{"formula": "FePtSe", "sg": "P-3m1", "xc": "r²SCAN+D3(BJ)", "remark": "another spin order may be lower", "total magnetization [μB per formula unit]": 2.86}
{"formula": "CaV2O4", "sg": "#14", "xc": "r²SCAN+U", "total magnetization [μB per formula unit]": 0.00}
{"formula": "Ru2Ir", "sg": "#63", "xc": "DFT-r2SCAN", "total magnetization [μB per formula unit]": 0.00}
{"formula": "indium monosulfide", "sg": "#140", "xc": "r²SCAN+rVV10", "total magnetization [μB per formula unit]": 0.00}
{"formula": "Pr3P2", "sg": "#12", "xc": "r²SCAN+D4", "remark": "4f moments left out; the magnetic order is undecided", "total magnetization [μB per formula unit]": 0.48}
{"formula": "SiP3OF2", "sg": "P1", "xc": "r²SCAN+rVV10", "total magnetization [μB per formula unit]": 0.00}
{"formula": "3C-silicon carbide", "sg": "#216", "xc": "DFT-HSE06", "total magnetization [μB per formula unit]": 0.00}
{"formula": "TlCaSn2N2", "sg": "#164", "xc": "r²SCAN+rVV10", "total magnetization [μB per formula unit]": 0.00}
{"formula": "CoCu", "sg": "Pm-3m", "xc": "DFT-r2SCAN", "remark": "another spin order may be lower", "total magnetization [μB per formula unit]": 1.77}
{"formula": "NbMn2O6", "sg": "#12", "xc": "DFT-HSE06", "remark": "another spin order may be lower", "total magnetization [μB per formula unit]": 7.00}
{"formula": "Ca2Mn2N", "sg": "P4/mmm", "xc": "DFT-PBEsol", "total magnetization [μB per formula unit]": 0.00}
{"formula": "La3FeO", "sg": "#221", "xc": "PBEsol+SOC", "remark": "other calculations of this phase find no net moment", "total magnetization [μB per formula unit]": 2.71}